First-principles data

* Ba1 Mn1 Pd2 [P4/mmm]: PBE cell volume (4 atoms) 85.70 Å³
* Pd3 Zn10 [I$\bar{4}$2m]: r2SCAN cell volume 740.0 Å³, number of formula units Z 4, volume per atom 14.23 Å³
* Ag4 Co1 Sn1 [C2/m]: GAM volume of the conventional unit cell 220.8 Å³, number of formula units Z 2, volume per atom 18.40 Å³
* Cu8 La8 Mn1 O17 [P3m1]: r2SCAN+U unit cell volume 605.9 Å³, number of atoms in the cell 34
* Ca1 Ni4 O6 [Cmcm]: r2SCAN+U cell volume 432.5 Å³, number of formula units Z 4, volume per atom 9.830 Å³
* Ca2 O6 Sn1 Zr1 [Fm$\bar{3}$m]: rSCAN volume of the unit cell (Z = 4) 535.9 Å³, volume per atom 13.40 Å³
* As2 Ca2 Zn1 [Cmc2$_1$]: r2SCAN cell volume V (20 atoms) 474.4 Å³
* Hf2PbB3 [P-3m1]: r2SCAN unit cell volume 169.4 Å³, number of atoms in the cell 12, volume per atom 14.12 Å³